crystal  symmetry  system  method  theoretical lowest direct band-gap energy E_dir [eV]
BaCdOSe  P63mc, hexagonal  on the lattice of BaCdOS  HSE  2.815